When Cu3Se2 [P4mm] is calculated with PBEsol, the conventional cell volume is 81.03 Å³ and the number of atoms in the cell is 5.